Calculated properties

GaIrO3 [R-3] | DD-RSH-CAM with spin-orbit coupling | theoretical E_gap 2.9 eV
CaCu3Se3 [R-3] | r2SCAN meta-GGA | theoretical E_gap 0.0 eV